First-principles data

Compound; Space group; Method; Result
C₄H₂KN₅O₆; P2₁/c; r2SCAN+rVV10; "hole mass (at 27° from [101]) 15 m_e; hole mass (along b) 23 m_e; hole mass (at 3° from [10−1]) 44 m_e"
SrIn₂Se₄; I422; r2SCAN+rVV10; "hole mass (in the ab plane) 0.69 m_e; hole mass (along c) 1.7 m_e"
AcCO; C2/m; r²SCAN; "hole mass (at 19° from [10−1]) 0.76 m_e; hole mass (at 21° from [101]) 6.2 m_e; hole mass (along b) 6.5 m_e"
GdYO₃; Pnma; r²SCAN; "hole mass (along b) 3.2 m_e; hole mass (along a) 5.1 m_e; hole mass (along c) 5.2 m_e"
Cs₅AgBr₄; I4/mmm; r2SCAN+rVV10; hole mass (in the ab plane) 0.49 m_e
KPbLaBr₆; P3̄1c; r2SCAN+rVV10; "hole mass (in the ab plane) 9.1 m_e; hole mass (along c) 9.1 m_e"
CsK2ScF6; P21/c; r²SCAN; "hole mass (at 2° from the normal to the ab plane) 10 m_e; hole mass (along b) 40 m_e"
Na₂Co₃O₆; C2/m; r2SCAN+U; "hole mass (along b) 5.2 m_e; hole mass (at 3° from the normal to the bc plane) 11 m_e; hole mass (at 3° from c) 32 m_e"
YHfSbO₆; P3̄1c; r²SCAN; "hole mass (in the ab plane) 9.6 m_e; hole mass (along c) 3.0 m_e"
Np2OF8; Immm; r2SCAN+rVV10; hole mass (along a) 4.9 m_e
C12H20Ge2O2; P21/c; r2SCAN+rVV10; hole mass (along a) 0.89 m_e
CsCrP₂Se₂S₅; C2; r2SCAN+rVV10; "hole mass (along [101]) 0.81 m_e; hole mass (at 16° from [10−1]) 8.4 m_e"